| formula | space group | method | result |
|---|---|---|---|
| CaCl5HgK | C2/c | r2SCAN+rVV10 | nearest neighbours (Hg–Cl) 2.49 Å; nearest neighbours (Ca–Cl) 2.65 Å; nearest neighbours (K–Cl) 3.09 Å |
| AlInSrTe4 | P4/nbm | r2SCAN+rVV10 | nearest neighbours (Al–Te) 2.65 Å; nearest neighbours (In–Te) 2.80 Å; nearest neighbours (Sr–Te) 3.48 Å |
| GeHfTi2 | Cmcm | r2SCAN meta-GGA | nearest neighbours (Ti–Ti) 2.70 Å; nearest neighbours (Ti–Ge) 2.74 Å; nearest neighbours (Hf–Ge) 2.77 Å |
| Bi2Mg | P4/nmm | r2SCAN+rVV10 | nearest neighbours (Mg–Bi) 2.86 Å |
| Ta14WZr | Cmmm | r2SCAN meta-GGA | nearest neighbours (Ta–Ta) 2.83 Å; nearest neighbours (Ta–W) 2.83 Å; nearest neighbours (Zr–Ta) 2.87 Å |
| La2S6TiV | P2_1/c | r2SCAN meta-GGA | nearest neighbours (Ti–S) 2.41 Å; nearest neighbours (V–S) 2.45 Å; nearest neighbours (La–S) 2.87 Å |
| Na3CePr2S6 | C2/m | r2SCAN+rVV10 | nearest neighbours (Ce–S) 2.86 Å; nearest neighbours (Pr–S) 2.87 Å; nearest neighbours (Na–S) 2.94 Å |
| MgNiPdZn | I-4m2 | r2SCAN meta-GGA | nearest neighbours (Mg–Ni) 2.62 Å; nearest neighbours (Mg–Pd) 2.62 Å; nearest neighbours (Ni–Zn) 2.62 Å |
| Hf3FeB7 | Cmcm | r2SCAN meta-GGA | nearest neighbours (B–B) 1.74 Å; nearest neighbours (Fe–B) 2.19 Å; nearest neighbours (Hf–B) 2.45 Å |
| MoSiTi2 | P4/mmm | r2SCAN meta-GGA | nearest neighbours (Ti–Mo) 2.70 Å; nearest neighbours (Ti–Si) 2.70 Å |
| Al4CaHfNi2 | Amm2 | r2SCAN meta-GGA | nearest neighbours (Ni–Al) 2.41 Å; nearest neighbours (Hf–Ni) 2.68 Å; nearest neighbours (Ca–Ni) 2.70 Å |